Simulation summary

## Mn1 Zn3 Zr2 in #166
PBEsol+DMFT results
Sommerfeld coefficient: 24.612 mJ/(mol K²)

## Ni3 Se4 V1 in #215
PBEsol+DMFT results
Sommerfeld coefficient: 46.216 mJ/(mol K²)

## Ba1 Rh2 Sn1 in #194
PBEsol+DMFT results
Sommerfeld coefficient: 7.368 mJ/(mol K²)

## Pd1 Si2 in #225, lattice fixed to that of PdAl2
PBEsol+DMFT results
Sommerfeld coefficient: 2.247 mJ/(mol K²)

## As1 Hf1 Mn2 P1 in #107
PBEsol+DMFT results
Sommerfeld coefficient: 12.095 mJ/(mol K²)

## Co2 Ge1 Hf1 Si1 in #107, superlattice period 3 + 3
PBEsol+DMFT results
Sommerfeld coefficient: 8.565 mJ/(mol K²)

## Ag3 Al1 Cu1 Ti1 in #38
PBEsol+DMFT results
Sommerfeld coefficient: 6.936 mJ/(mol K²)

## Hf5Fe4Ga in P4/mmm
PBEsol+DMFT results
Sommerfeld coefficient: 29.16 mJ/(mol K²)